| compound | space group | method | result |
|---|---|---|---|
| NiRuAl₂ | Fm3̄m | GGA-PBEsol | conventional cell volume (Z = 4) 199.2 Å³; volume per atom 12.45 Å³ |
| LiCl | Pnma | r2SCAN meta-GGA | conventional cell volume 341.6 Å³; number of formula units Z 8 |
| Sr₂FeAlO₆ | P4/mmm | r²SCANh | conventional cell volume 108.7 Å³; number of atoms in the cell 10 |
| HfGeSi₂O₈ | C222 | MACE-MPA-0 (machine-learned potential) | conventional cell volume 255.2 Å³; number of atoms in the cell 24 |